{"formula": "Bi3Sb3Sc10", "sg": "P-62m", "xc": "DFT (r2SCAN)", "energy above the convex hull [meV per atom]": 21, "crystal binding energy relative to isolated atoms [eV atom⁻¹]": 4.24, "electronic density of states at the Fermi level N(E_F) [per eV per atom]": 0.59, "γ_bare [mJ/(mol K²)]": 22.4, "mass density [g/cm^3]": 6.35, "heat of formation with spin-orbit effects included [eV atom⁻¹]": -0.804}
{"formula": "AlSr2Zn3", "sg": "Cm", "xc": "DFT (r2SCAN)", "energy above the convex hull [meV per atom]": 8, "crystal binding energy relative to isolated atoms [eV atom⁻¹]": 2.19, "electronic density of states at the Fermi level N(E_F) [per eV per atom]": 0.46, "γ_bare [mJ/(mol K²)]": 6.48, "mass density [g/cm^3]": 4.58}